First-principles data

Crystal, Symmetry, Functional, Result
bismuth copper oxide Bi2Cu2O5, "Pbcm, orthorhombic", r2SCAN+rVV10, unit cell volume 488.2 Å³; number of atoms in the cell 36
Ag3SbTe3, R-3, r2SCAN+rVV10, "conventional cell volume (hexagonal axes, 42 atoms) 1140 Å³; volume per atom 27.15 Å³"